Simulation summary

TiTa2Pt (space group Ama2) by r2SCAN meta-GGA → mean Bader charge on titanium atoms 1.22 e, mean Bader charge on tantalum atoms 0.57 e, mean Bader charge on platinum atoms -2.35 e
Nb7Fe3B8 (space group P6/mmm) by r2SCAN meta-GGA → mean Bader charge on niobium atoms 1.28 e, mean Bader charge on iron atoms -0.08 e, mean Bader charge on boron atoms -1.09 e
La6Co3Ag (space group P2_1/m, monoclinic) by r2SCAN meta-GGA → mean Bader charge on lanthanum atoms 0.98 e, mean Bader charge on cobalt atoms -1.54 e, mean Bader charge on silver atoms -1.25 e
Ca2FeMoO6 (space group P21/c) by r2SCAN+U → mean Bader charge on calcium atoms 1.61 e, mean Bader charge on iron atoms 1.53 e, mean Bader charge on molybdenum atoms 2.87 e, mean Bader charge on oxygen atoms -1.27 e